First-principles data

Calculations on CdSe (0001) contacted by HfSn with r2SCAN meta-GGA yield an interfacial energy per unit area (γ_int) of -0.38 J/m2. Calculations on (NH4)2Cu2P6O18·8H2O [P-1] with r2SCAN+U+rVV10 yield a valence band edge splitting ΔE_v between spin channels of 0.35 eV and an opposite-spin CBM relative to the overall CBM of 2.49 eV. With PBEsol+DMFT, we obtain for V [Pm-3n] a maximum long-time d-shell magnetic moment in the paramagnetic phase of 0.325 μ_B, a highest instantaneous on-site magnetic moment of the d electrons of 1.952 μ_B and a quasiparticle mass enhancement of 1.341. Calculations on Ag2InGaTe2Se2 [No. 5] (temperature: 300) with Boltzmann equation in PET-MAD, on a structure that the potential relaxed and DFT didn't yield a fractional contribution of the wave-like channel to κ_ph at room temperature from the BTE using a machine-learning potential (MLP) of 10.41 %, a Γ_4ph/Γ_total of heat-carrying modes (300 K, BTE, ML potential) of 23.8 %, a Λ at κ_cum/κ_L = 0.5 (MLP-based phonon BTE, 300 K) of 25.3 nm, a lattice contribution to the a-axis thermal conductivity at room temperature (MLFF + BTE) of 0.85 W/(m K), a BTE-calculated LTC along the b axis at room temperature using a machine-learning force field (MLFF) of 0.86 W/(m K) and a c-axis phonon thermal conductivity κ_ph at room temperature (Boltzmann transport equation, MLFF) of 0.99 W/(m K). Calculations on Ce2GeNbN5 [No. 36] with r2SCAN meta-GGA yield an E_f of -1.20 eV per atom. Calculations on CsCl-type HfRu with PBEsol + SOC yield a (1/ρ)(dρ/dT) at room temperature of 0.37 % per K, an electrical resistivity at 77 K of 0.79 micro-ohm cm, an electrical resistivity ρ at room temperature of a 8 nm wire oriented along the most favourable of the three axes of 36 micro-ohm cm, a current-weighted average electron MFP ⟨ℓ⟩ at room temperature of 45 nm, a τ_Drude (300 K) of 46 fs and an electronic part of the thermal conductivity at room temperature derived from the electrical resistivity via the W–F law of 130 W/(m K). With SevenNet-l3i5 (machine-learned potential), we obtain for Y5Bi4Se [No. 87] a modulus of rigidity (Hill average) of 23.08 GPa, a VRH Young's modulus of 59.98 GPa, an elastic tensor component C11 of 107.4 GPa, an elastic tensor component C12 of 28.45 GPa, an elastic tensor component C13 of 12.92 GPa and an elastic tensor component C33 of 125.5 GPa. With r2SCAN+rVV10, we obtain for BC20BrF14 [No. 2] an EFG V_zz (B) of 3.50 ×10²¹ V/m², an EFG asymmetry parameter η at the B site of 0.55, a magnitude of C_Q(B) of 3.44 MHz, a maximum boron nuclear quadrupole resonance (NQR) frequency of 1.80 MHz, an EFG V_zz (Br) of 40.6 ×10²¹ V/m² and an EFG asymmetry parameter η at the Br site of 0.70. With DFT-LDA, we obtain for CaAlF6 [No. 225] a minimum optical phonon frequency ω_min at the Γ point (imaginary modes negative) of 21.46 cm^-1. Calculations on amorphous SnZrInOx (Sn:Zr:In = 56:28:16) with r2SCAN with HSE06's shift (remark: a learned potential made the glass) yield a refractive index at 633 nm of 2.071. With r2SCAN meta-GGA, we obtain for ThIrIn5 [No. 123] a product of resistivity and electron mean free path along the least favourable axis of 23.3 ×10⁻¹⁶ Ω m². Calculations on NiCo2F6 [No. 136] with r2SCAN+U yield a computed smallest direct band-gap energy E_g,dir of 3.96 eV. Calculations on Pd4Cu4Ag [No. 2] with r2SCAN meta-GGA yield an EFG V_zz (Ag) of 3.73 ×10²¹ V/m² and an EFG asymmetry parameter η at the Ag site of 0.34. With r2SCAN+rVV10, we obtain for Rb2P3 [No. 69] a square root of the per-axis mean-square displacement (MSD) of Rb at 0 K of 0.055 Å and a square root of the per-axis mean-square displacement (MSD) of P at 0 K of 0.063 Å. Calculations on Mg3Si2O5(OH)4 [No. 157] with r2SCAN+rVV10 yield a layer strain upon isolation from the bulk of 0.3 %, a centre-to-centre layer separation in the crystal of 7.22 Å and a shortest interlayer contact of 2.06 Å. With r2SCAN meta-GGA, we obtain for AgAl2 [No. 164] a plasma frequency along the a axis of 8.7 eV and a ħω_p,c of 6.7 eV. With r2SCAN meta-GGA, we obtain for Li5NBr2 [No. 71] (pressure: 8 GPa) a minimum optical phonon frequency ω_min at the Γ point (imaginary modes negative) of 102.1 cm^-1, a mean electronic dielectric constant ε_∞ of 3.736 and a mean long-wavelength refractive index of 1.933. With r2SCAN meta-GGA, we obtain for Cu5Sb2 [No. 72] a Cu 3d PDOS per atom integrated over occupied states of 9.8, a centre of gravity of the occupied Cu 3d states with respect to the Fermi energy of -3.49 eV, a Sb 5s PDOS per atom integrated over occupied states of 1.7, a centre of gravity of the occupied Sb 5s states with respect to the Fermi energy of -10.02 eV, a Sb 5p PDOS per atom integrated over occupied states of 3.9 and a centre of gravity of the occupied Sb 5p states with respect to the Fermi energy of -4.26 eV. With r2SCAN meta-GGA, we obtain for Ir3Bi2SeS [No. 160] a theoretical density of 12.89 g/cm^3, an energy above the convex hull of competing phases of 243 meV per atom, a cohesive energy of the solid of 4.53 eV per atom and a total DOS at the Fermi energy of 0.24 per eV per atom. Calculations on Tl2AsBi [No. 122] with DFT-LDA yield a density of states within about 0.2 eV of the Fermi energy of 0.189 states/eV per atom. Calculations on C8H16N2O8S2 [No. 2] with HSE06 hybrid DFT yield a computed E_g of 4.72 eV. With r2SCAN + SOC, we obtain for CoNi5Pt6 [No. 71] a spin-only magnetisation of 0.66 T. With r2SCAN meta-GGA, we obtain for La2Pd3Ge2 [C2/m] a mean interband ε″ (800–2500 nm) of 27. Calculations on Fm-3m CoSi2(111) on P42/nmc ZrO2(101) with r2SCAN+rVV10 yield a smallest cross-interface atomic separation of 1.72 Å and an interfacial dipole of 1.17 eV.